First-principles data

Within GGA-PBEsol, rocksalt niobium carbide [Fm3̄m] (uniaxially strained by +2.25% along [111], zero transverse strain) is found to have a lowest zone-center optical phonon frequency (negative if imaginary) of 515.7 1/cm.
LiAg16Cu7P8S32 [I-4] was studied in r2SCAN meta-GGA, where its net magnetic moment μ equals 0.0 μ_B/atom.
Within HSE06 hybrid DFT, the (100) surface of RuGa3 [P42/mnm] (ending in 2 Ga over RuGa2, from the bulk band edges) is found to have a surface ionization potential of 4.5 eV.
Within SevenNet-l3i5 (machine-learned potential), SnGeSi [P3m1] (+1% equibiaxial strain in (0001)) is found to have a lowest zone-center optical phonon frequency (negative if imaginary) of 48.74 1/cm.
Within r2SCAN meta-GGA, the 3C-SiC(100)–ScAg interface is found to have an areal energy density of the interface of 1.15 J/m^2.
Within r2SCAN+rVV10 shifted to the HSE06 gap, BaCeAgS₃ [Cmcm] is found to have a static refractive index n(0) of 2.23, a clamped-ion dielectric permittivity ε(∞) of 4.97, a refractive index at a wavelength of 589 nm of 2.30, a long-wavelength birefringence of 0.061, a 589 nm birefringence of 0.069 and a V-number of 24.
Sc2Ni2Ga [Immm] (on the lattice of Sc2Ni2Si) was studied in GGA-PBEsol, where its lowest zone-center optical phonon frequency (negative if imaginary) equals 105.7 1/cm.
Within r2SCAN meta-GGA, the (10-14) surface of CaTi(BO3)2 [R-3] (on: cation) is found to have a cation-site NH₃ adsorption energy of -1.20 eV.